r2SCAN gives Cu3Ba in R-3m, No. 166 a reflectance (450 nm) of 53 %, a reflectance (550 nm) of 50 %, a reflectance (633 nm) of 58 % and a reflectance (650 nm) of 58 %. r2SCAN predicts that Al3Au5La2 in Ibam, No. 72 has a reflectance (450 nm) of 49 %, a reflectance (550 nm) of 57 %, a reflectance (633 nm) of 64 % and a reflectance (650 nm) of 67 %. r2SCAN gives AlRuTi in Cmcm, No. 63 a reflectance (450 nm) of 48 %, a reflectance (550 nm) of 51 %, a reflectance (633 nm) of 50 % and a reflectance (650 nm) of 50 %. r2SCAN predicts that WV3Hf2 in R-3m, No. 166 has a reflectance (450 nm) of 62 %, a reflectance (550 nm) of 63 %, a reflectance (633 nm) of 58 % and a reflectance (650 nm) of 57 %. r2SCAN gives Au12CuMg3 in P4/mmm, No. 123 a reflectance (450 nm) of 50 %, a reflectance (550 nm) of 57 %, a reflectance (633 nm) of 81 % and a reflectance (650 nm) of 84 %. r2SCAN gives GaAgMg2 in P4/mmm, No. 123 a reflectance (450 nm) of 78 %, a reflectance (550 nm) of 81 %, a reflectance (633 nm) of 87 % and a reflectance (650 nm) of 88 %. r2SCAN gives La2O in P4/mmm, No. 123 a reflectance (450 nm) of 64 %, a reflectance (550 nm) of 71 %, a reflectance (633 nm) of 72 % and a reflectance (650 nm) of 73 %. r2SCAN predicts that AgPdMg4 in P4/mmm, No. 123 has a reflectance (450 nm) of 72 %, a reflectance (550 nm) of 69 %, a reflectance (633 nm) of 64 % and a reflectance (650 nm) of 63 %. r2SCAN predicts that In2RhLi in Fm-3m, No. 225 has a reflectance (450 nm) of 46 %, a reflectance (550 nm) of 41 %, a reflectance (633 nm) of 41 % and a reflectance (650 nm) of 41 %. r2SCAN predicts that MgLaSiH in P4/nmm, No. 129 has a reflectance (450 nm) of 55 %, a reflectance (550 nm) of 51 %, a reflectance (633 nm) of 52 % and a reflectance (650 nm) of 51 %. r2SCAN predicts that Zn5Cu2Pd in I4/mmm, No. 139 has a reflectance (450 nm) of 55 %, a reflectance (550 nm) of 61 %, a reflectance (633 nm) of 74 % and a reflectance (650 nm) of 79 %. r2SCAN gives Ir2NiMg in Cm, No. 8 a reflectance (450 nm) of 58 %, a reflectance (550 nm) of 63 %, a reflectance (633 nm) of 65 % and a reflectance (650 nm) of 65 %. r2SCAN gives Au7Cu5Sr in Imm2, No. 44 a reflectance (450 nm) of 52 %, a reflectance (550 nm) of 60 %, a reflectance (633 nm) of 69 % and a reflectance (650 nm) of 70 %. r2SCAN gives AuFe4 in I4/m, No. 87 a reflectance (450 nm) of 53 %, a reflectance (550 nm) of 55 %, a reflectance (633 nm) of 61 % and a reflectance (650 nm) of 62 %. r2SCAN gives L21 GaNi2Sc a reflectance (450 nm) of 39 %, a reflectance (550 nm) of 49 %, a reflectance (633 nm) of 49 % and a reflectance (650 nm) of 48 %. r2SCAN gives Heusler TiFe2Sb a reflectance (450 nm) of 53 %, a reflectance (550 nm) of 48 %, a reflectance (633 nm) of 49 % and a reflectance (650 nm) of 50 %. r2SCAN predicts that Ga2Ag3La3 in Cmcm, No. 63 has a reflectance (450 nm) of 50 %, a reflectance (550 nm) of 55 %, a reflectance (633 nm) of 57 % and a reflectance (650 nm) of 57 %. r2SCAN predicts that SnGa12Mg3 in P4/mmm, No. 123 has a reflectance (450 nm) of 90 %, a reflectance (550 nm) of 90 %, a reflectance (633 nm) of 90 % and a reflectance (650 nm) of 90 %. r2SCAN gives Pd5MnSb in P4/mmm, No. 123 a reflectance (450 nm) of 58 %, a reflectance (550 nm) of 60 %, a reflectance (633 nm) of 64 % and a reflectance (650 nm) of 64 %. r2SCAN predicts that Pd4Cu4Au in I4/mmm has a reflectance (450 nm) of 55 %, a reflectance (550 nm) of 62 %, a reflectance (633 nm) of 67 % and a reflectance (650 nm) of 67 %. r2SCAN gives Ti4CSe5 in C2/m, No. 12 a reflectance (450 nm) of 32 %, a reflectance (550 nm) of 38 %, a reflectance (633 nm) of 46 % and a reflectance (650 nm) of 47 %. r2SCAN predicts that Zr2Ru12P7 in P-6 has a reflectance (450 nm) of 53 %, a reflectance (550 nm) of 54 %, a reflectance (633 nm) of 55 % and a reflectance (650 nm) of 56 %. r2SCAN predicts that Ba2Sr3InGa5 in P-6m2 has a reflectance (450 nm) of 48 %, a reflectance (550 nm) of 52 %, a reflectance (633 nm) of 49 % and a reflectance (650 nm) of 49 %. r2SCAN gives GaAu4Y in P2/m, No. 10 a reflectance (450 nm) of 60 %, a reflectance (550 nm) of 69 %, a reflectance (633 nm) of 71 % and a reflectance (650 nm) of 72 %.